Computed values

- HfNi$_5$Sb (space group #123): DFT-r2SCAN G-modulus 48.0 GPa, modulus of elasticity 131 GPa, Poisson's ratio 0.36, density 10 g/cm^3, inverse volume compressibility 161 GPa, universal anisotropy index A^U 0.88
- titanium iodate (Ti(IO$_3$)$_4$) (space group #2), temp. 300 K: r²SCAN+rVV10 median velocity of phonons carrying heat along the best-conducting direction 2.0 km/s, median phonon lifetime (heat-carrying modes, κ$_{max}$ direction) 2.4 ps
- MgCrO4 (space group Cmcm): DFT-r2SCAN C$_{44}$ 47.1 GPa, C$_{55}$ 57.2 GPa, C$_{66}$ 41.1 GPa
- Sc6ZrSn (space group P4/mmm): DFT-r2SCAN per-atom electron population of the occupied Sc(3d) states 1.8, occupied Sc 3d band centre relative to E$_F$ -1.00 eV, per-atom electron population of the occupied Zr(4d) states 3.3, occupied Zr 4d band centre relative to E$_F$ -0.86 eV, per-atom electron population of the occupied Sn(5s) states 1.5, occupied Sn 5s band centre relative to E$_F$ -7.75 eV
- HgMnSSe (space group #8): DFT-HSE06 (remark: not the ground state) density 5.871 g/cm^3, mean nearest-neighbour (NN) spacing 2.523 angstrom, a-axis lattice constant 15.41 angstrom, b-axis lattice constant 4.203 angstrom, lattice constant c 7.222 angstrom, lattice angle β of the conventional cell 117.6 degrees
- Sr$_2$TiO(PO$_4$)$_2$ (space group #9), native Sr interstitial: DFT-HSE06 (remark: further charges may be stable) (+/2+) CTL above the VBM 3.22 eV, (+/2+) CTL below the CBM 1.31 eV
- MgZn$_2$O$_3$ (space group #6), Zn-site Al (site 4 of 4), sublattice concentration 1/16: DFT-PBEsol ΔE$_{sub}$ -2.88 eV
- Cu6Al19Se32 (space group Cm): DFT-r2SCAN average volume per atom 23.6 A^3/atom
- Zr$_3$Ni$_2$Pt$_2$As$_4$ (space group #6): DFT-r2SCAN density of states at the Fermi level 0.26 per eV per atom
- FeSn$_4$ (space group #67): DFT-r2SCAN highest magnetic moment on any atom 2.74 Bohr magnetons, μ$_{0M}$ 0.00 T, absolute spin polarisation at the Fermi level 0.00 %, min(E$_{non}$-FM) − E$_{FM}$ -31 meV per magnetic atom
- Zr$_2$TiPd$_4$Sb$_4$ (space group #121): DFT-r2SCAN per-atom electron population of the occupied Zr(4d) states 3.0, occupied Zr 4d band centre relative to the VBM -2.53 eV, per-atom electron population of the occupied Ti(3d) states 2.8, occupied Ti 3d band centre relative to the VBM -1.84 eV, per-atom electron population of the occupied Pd(4d) states 9.2, occupied Pd 4d band centre relative to the VBM -3.91 eV
- CrAsS4 (space group C2/m), (100) surface, ending in 2 S over CrAs: r²SCAN+rVV10 local moment on the chromium atoms nearest the surface 2.46 Bohr magnetons